First-principles data

Pt₈Ca₂Si (Amm2, no. 38) by r²SCAN, harmonic → top of the phonon spectrum by r2SCAN 485 cm⁻¹, lowest phonon among the waves that double the cell (negative if imaginary) by r2SCAN 10 cm⁻¹, ratio of the lowest phonon gap's upper edge to its lower (1 if there is no gap) by r2SCAN 1.1, root-mean-square displacement of Pt along one axis at 0 K by r2SCAN 0.03131 Å, mean force constant of Pt by r2SCAN 187 N/m, root-mean-square displacement of Pt along one axis at 298 K by r2SCAN 0.08 Å